First-principles data

Formula, Symmetry, Functional, Base-10 logarithm of the Kondo temperature in K, Ce 4f⁰ weight in the Kondo model [%], Average 4f hybridisation strength Δ in the 3 eV window just below E_F [meV]
CeRu₅Al₄, C2/m, DFT (PBEsol), 4.5, 47, 824